Simulation summary

Q: What does optB86b-vdW give for substitutional O on the N site in iron dinitride [Pnnm, no. 58] (1/16 substitution)?
A: The density of states within about 0.4 eV of the Fermi level is 0.770 states/eV per atom.

Task: estimate the r2SCAN+rVV10 result for Sc(0001) on B-ended Ta2B(001) (CuAl2 structure).
Answer: work of separation 3.82 J/m², work of adhesion (at most twice the metal's surface energy) 3.00 J/m², contact angle 0 degrees and spacing 1.72 Å